We ran r2SCAN with HSE06 band edges on Zn on C's site in 4H-SiC [P63mc] (site 2b at 1/3 2/3 0.44) (remark: further charges may be stable) and found that its unpaired electron count at charge +4 is 0.00, its unpaired electron count at charge +3 is 1, its unpaired electron count at charge -1 is 1 and its unpaired electron count at charge -2 is 0.00.

When Ni substituting for Ga (NiGa) in Ga2GeTe [I-42d, no. 122] is calculated with r2SCAN+rVV10 with HSE06 band edges, the unpaired electron count at charge 0 is 1, the unpaired electron count at charge -1 is 2 and the unpaired electron count at charge -2 is 1.

We ran r2SCAN with HSE06 band edges on Fe on Zn's site in alpha-BaZn2As2 [Pnma] (site 4c at 0.1 0.25 0.05) (remark: further charges may be stable) and found that its unpaired electron count at charge +1 is 5, its unpaired electron count at charge 0 is 4 and its unpaired electron count at charge -1 is 3.

When Li substituting for Ca (LiCa) in CaY2O4 [Cmcm, no. 63] is calculated with r2SCAN with HSE06 band edges, the unpaired electron count at charge +1 is 0.00, the unpaired electron count at charge 0 is 1 and the unpaired electron count at charge -1 is 0.00.